When chromium at the aluminum position (Cr_Al) in Ba3Al4O9 [P-1] (2i site at (0.26, 0.72, 0.43), under the growth conditions most favorable for the defect) is calculated with r2SCAN with HSE06 band edges, the formation energy in the +2 charge state with the Fermi level at the valence band maximum is -3.39 eV, the formation energy in the +1 charge state with the Fermi level at the valence band maximum is -2.16 eV, the formation energy in the 0 charge state with the Fermi level at the valence band maximum is 1.46 eV, the formation energy in the -1 charge state with the Fermi level at the valence band maximum is 5.98 eV and the formation energy in the -2 charge state with the Fermi level at the valence band maximum is 11.21 eV. We ran r2SCAN with HSE06 band edges on nitrogen at the oxygen position (N_O) in Ca2BiGaO6 [P21/c] (Wyckoff position 4e at (0.36, 0.21, 0.05), chemical potentials fixed by the host's decomposition products) and found that its formation energy in the +2 charge state with the Fermi level at the valence band maximum is 2.05 eV, its formation energy in the 0 charge state with the Fermi level at the valence band maximum is 5.81 eV and its formation energy in the -1 charge state with the Fermi level at the valence band maximum is 8.13 eV. We ran r2SCAN with HSE06 band edges on a sulfur-on-zinc antisite defect (S_Zn) in Zn4SeS3 [P-43m] (optimal growth conditions for forming the defect) and found that its formation energy in the +3 charge state with the Fermi level at the valence band maximum is 2.47 eV, its formation energy in the +2 charge state with the Fermi level at the valence band maximum is 1.91 eV, its formation energy in the +1 charge state with the Fermi level at the valence band maximum is 2.03 eV, its formation energy in the 0 charge state with the Fermi level at the valence band maximum is 2.72 eV, its formation energy in the -1 charge state with the Fermi level at the valence band maximum is 4.50 eV and its formation energy in the -2 charge state with the Fermi level at the valence band maximum is 6.42 eV. When chromium at the titanium position (Cr_Ti) in SrTiN2 [P4/nmm] (optimal growth conditions for forming the defect) is calculated with r2SCAN with HSE06 band edges (remark: further charges may be stable), the formation energy in the +2 charge state with the Fermi level at the valence band maximum is -1.23 eV and the formation energy in the +1 charge state with the Fermi level at the valence band maximum is -0.91 eV. When Ge on P's site in BaSi2P2 [P42mc] (in the growth that favours it most) is calculated with r2SCAN with HSE06 band edges, the formation energy in the +1 charge state with the Fermi level at the valence band maximum is 1.30 eV, the formation energy in the 0 charge state with the Fermi level at the valence band maximum is 1.16 eV and the formation energy in the -1 charge state with the Fermi level at the valence band maximum is 1.77 eV. When aluminum at the silicon position (Al_Si) in orthorhombic dicalcium silicide (optimal growth conditions for forming the defect) is calculated with r2SCAN with HSE06 band edges, the formation energy in the 0 charge state with the Fermi level at the valence band maximum is 0.63 eV and the formation energy in the -1 charge state with the Fermi level at the valence band maximum is 0.90 eV. We ran r2SCAN with HSE06 band edges on germanium at the phosphorus position (Ge_P) in marcasite-type iron diphosphide (optimal growth conditions for forming the defect) and found that its formation energy in the -1 charge state with the Fermi level at the valence band maximum is 1.99 eV. When chromium at the yttrium position (Cr_Y) in yttrium thiophosphate [I41/acd] (8a position (0, 0.25, 0.38), optimal growth conditions for forming this defect) is calculated with r2SCAN with HSE06 band edges (remark: further charges may be stable), the formation energy in the +4 charge state with the Fermi level at the valence band maximum is 1.73 eV, the formation energy in the +3 charge state with the Fermi level at the valence band maximum is 1.85 eV, the formation energy in the +2 charge state with the Fermi level at the valence band maximum is 1.17 eV, the formation energy in the +1 charge state with the Fermi level at the valence band maximum is 1.31 eV, the formation energy in the 0 charge state with the Fermi level at the valence band maximum is 1.54 eV and the formation energy in the -1 charge state with the Fermi level at the valence band maximum is 3.26 eV.